crystal	case	functional	defect's acceptor level, above the valence-band top [eV]	defect's deepest level, from the nearer band edge [eV]
β-Si3N4	Al substitutional on Si (Al_Si)	r²SCAN, against HSE06's band edges	0.86	0.86